First-principles data

| compound | symmetry | method | remark | decomposition energy ΔEd (compound minus competing phases) [meV per atom] |
|---|---|---|---|---|
| Tm2GeTe4 | P2/c | r2SCAN+rVV10 | - | 74 |
| Co6 Cu4 Mn2 O16 Pb1 | C2/m, No. 12 | r2SCAN+U | with spin-orbit coupling | 54 |
| Bi2 Se3 | R-3c, No. 167 | r2SCAN+rVV10 | with spin-orbit coupling | 84 |